Computed values

1. MgNpTiO6 in P-31c: r²SCAN cell volume 205.0 Å³, number of formula units Z 2
2. MgTi2O5 in Cmcm: r²SCAN conventional cell volume (32 atoms) 419.2 Å³